Compound	Symmetry	Case	Functional	Remark	Result
C<sub>12</sub>H<sub>8</sub>FeMoN<sub>2</sub>O<sub>4</sub>	P2<sub>1</sub>/m	-	r²SCAN+rVV10	-	spontaneous magnetization 0.16 T
MnSrCl<sub>4</sub>	P2/m	-	MGGAC	doubtful	electron effective mass m* 1.45 mₑ
InMg<sub>2</sub>CuSe<sub>4</sub>	Cm	n-type carriers	HSE06 with spin–orbit coupling	-	(S²σ/τ)_max at T = 300 K 1.6 ×10¹⁰ W/(m K² s); (S²σ/τ)_max at T = 600 K 4.3 ×10¹⁰ W/(m K² s); (S²σ/τ)_max at T = 900 K 8.0 ×10¹⁰ W/(m K² s)
Na2TiWO6	P4mm	-	DFT-r2SCAN	-	unsigned quadrupole coupling constant (QCC) of Ti 13.5 MHz; Ti NQR frequency ν<sub>NQR</sub> (highest line) 2.90 MHz; principal EFG component V<sub>zz</sub> at the W site 34.8 ×10²¹ V/m²; asymmetry parameter η of the W EFG tensor 0.00